Compound	Symmetry	Case	Theory	Result	observed
IrNb₅Ta₆	No. 71	-	r2SCAN+DMFT at 600 K with a fixed double counting, paramagnetic	Eg (DMFT, paramagnetic) 0.0 eV; mass renormalisation factor within DMFT 1.04; DMFT Sommerfeld coefficient per mole of formula units 25.5 mJ/(mol K²); largest DMFT instantaneous local moment m_inst along the spin quantisation axis 1.71 μB; largest long-lived local moment of the paramagnet along a single axis from dynamical mean-field theory 0.12 μB	-
ZnNiBa₂	No. 194	double counting: fixed, bands: r2scan, kelvin: 600	r2SCAN+DMFT at 600 K with a fixed double counting, paramagnetic	Eg (DMFT, paramagnetic) 0.0 eV; mass renormalisation factor within DMFT 1.04; DMFT Sommerfeld coefficient per mole of formula units 5.6 mJ/(mol K²); largest long-lived local moment of the paramagnet along a single axis from dynamical mean-field theory 0.03 μB; largest DMFT instantaneous local moment m_inst along the spin quantisation axis 0.81 μB	-
In₄Cr	No. 229	u: 6.2, j: 0.76, double counting: fixed, bands: pbesol, kelvin: 600	PBEsol+DMFT at 600 K with U = 6.2 eV, J = 0.76 eV and a fixed double counting, paramagnetic	Eg (DMFT, paramagnetic) 0.0 eV; largest long-lived local moment of the paramagnet along a single axis from dynamical mean-field theory 2.54 μB; largest DMFT instantaneous local moment m_inst along the spin quantisation axis 3.135 μB	-
KMn2N2	I4/mmm	double counting: following, kelvin: 600	r2SCAN+DMFT at 600 K, paramagnetic	Eg (DMFT, paramagnetic) 0.0 eV	-
VMn₂Ge	No. 225	double counting: fixed, bands: r2scan, kelvin: 600	r2SCAN+DMFT at 600 K with a fixed double counting, paramagnetic	Eg (DMFT, paramagnetic) 0.0 eV; largest long-lived local moment of the paramagnet along a single axis from dynamical mean-field theory 0.70 μB; largest DMFT instantaneous local moment m_inst along the spin quantisation axis 2.11 μB	-
CrSi	P213	u: 5.1, j: 0.88, double counting: fixed, bands: r2scan, kelvin: 600	r2SCAN+DMFT at 600 K with U = 5.1 eV, J = 0.88 eV and a fixed double counting, paramagnetic	Eg (DMFT, paramagnetic) 0.0 eV; largest long-lived local moment of the paramagnet along a single axis from dynamical mean-field theory 1.02 μB; largest DMFT instantaneous local moment m_inst along the spin quantisation axis 2.27 μB	CrSi (P213): band gap = 0 eV (metallic, no gap)
Cr₈Th₃LaSi₈	No. 123	double counting: fixed, bands: r2scan, kelvin: 600	r2SCAN+DMFT at 600 K with a fixed double counting, paramagnetic	Eg (DMFT, paramagnetic) 0.0 eV; largest long-lived local moment of the paramagnet along a single axis from dynamical mean-field theory 1.45 μB; largest DMFT instantaneous local moment m_inst along the spin quantisation axis 2.44 μB	-
Mn₃NaS₆	No. 164	-	r2SCAN+DMFT at 600 K with a fixed double counting, paramagnetic	Eg (DMFT, paramagnetic) 0.0 eV; largest DMFT instantaneous local moment m_inst along the spin quantisation axis 3.13 μB; long-time local moment from DMFT 2.85 μB	-
LaCo2Ga	Pmma	double counting: fixed, bands: pbesol, kelvin: 600	PBEsol+DMFT at 600 K with a fixed double counting, paramagnetic	Eg (DMFT, paramagnetic) 0.0 eV; mass renormalisation factor within DMFT 1.67; DMFT Sommerfeld coefficient per mole of formula units 20.9 mJ/(mol K²); largest long-lived local moment of the paramagnet along a single axis from dynamical mean-field theory 0.52 μB; largest DMFT instantaneous local moment m_inst along the spin quantisation axis 1.52 μB	-
Ga₂Mn₃Si₄	No. 63	double counting: fixed, bands: pbesol, kelvin: 600	PBEsol+DMFT at 600 K with a fixed double counting, paramagnetic	Eg (DMFT, paramagnetic) 0.0 eV; mass renormalisation factor within DMFT 1.77; DMFT Sommerfeld coefficient per mole of formula units 17.5 mJ/(mol K²); largest long-lived local moment of the paramagnet along a single axis from dynamical mean-field theory 0.48 μB; largest DMFT instantaneous local moment m_inst along the spin quantisation axis 1.90 μB	-
CrNbGe	No. 129	double counting: fixed, bands: pbesol, kelvin: 600	PBEsol+DMFT at 600 K with a fixed double counting, paramagnetic	Eg (DMFT, paramagnetic) 0.0 eV; mass renormalisation factor within DMFT 2.00; DMFT Sommerfeld coefficient per mole of formula units 23.3 mJ/(mol K²); largest long-lived local moment of the paramagnet along a single axis from dynamical mean-field theory 1.25 μB; largest DMFT instantaneous local moment m_inst along the spin quantisation axis 2.37 μB	-
Zn₄RuLa₂	No. 129	-	PBEsol+DMFT at 600 K with a fixed double counting, paramagnetic	Eg (DMFT, paramagnetic) 0.0 eV; mass renormalisation factor within DMFT 1.00; DMFT Sommerfeld coefficient per mole of formula units 5.0 mJ/(mol K²); largest DMFT instantaneous local moment m_inst along the spin quantisation axis 1.43 μB; largest long-lived local moment of the paramagnet along a single axis from dynamical mean-field theory 0.10 μB	-
FeSb2	Pnnm	double counting: fixed, bands: r2scan, kelvin: 600	r2SCAN+DMFT at 600 K with a fixed double counting, paramagnetic	Eg (DMFT, paramagnetic) 0.0 eV; largest long-lived local moment of the paramagnet along a single axis from dynamical mean-field theory 0.95 μB; largest DMFT instantaneous local moment m_inst along the spin quantisation axis 1.86 μB	FeSb2 (Pnnm): band gap = 0.05 eV
VTe₃	No. 63	-	r2SCAN+DMFT at 600 K with a fixed double counting, paramagnetic	Eg (DMFT, paramagnetic) 0.0 eV; mass renormalisation factor within DMFT 1.23; DMFT Sommerfeld coefficient per mole of formula units 6.2 mJ/(mol K²); instantaneous local moment from dynamical mean-field theory 1.899 μB	-
AlCo₃Fe₂	No. 65	-	PBEsol+DMFT at 600 K with a fixed double counting, paramagnetic	Eg (DMFT, paramagnetic) 0.0 eV; largest DMFT instantaneous local moment m_inst along the spin quantisation axis 2.70 μB; largest long-lived local moment of the paramagnet along a single axis from dynamical mean-field theory 2.45 μB	-
VTiN₂	No. 15	double counting: following, kelvin: 600	PBEsol+DMFT at 600 K, paramagnetic	Eg (DMFT, paramagnetic) 0.0 eV	-
GaZnCo	No. 129	j: 0.2, double counting: fixed, bands: pbesol, kelvin: 600	PBEsol+DMFT at 600 K with J = 0.2 eV and a fixed double counting, paramagnetic	Eg (DMFT, paramagnetic) 0.0 eV; mass renormalisation factor within DMFT 1.53; DMFT Sommerfeld coefficient per mole of formula units 12.5 mJ/(mol K²); largest long-lived local moment of the paramagnet along a single axis from dynamical mean-field theory 0.24 μB; largest DMFT instantaneous local moment m_inst along the spin quantisation axis 1.27 μB	-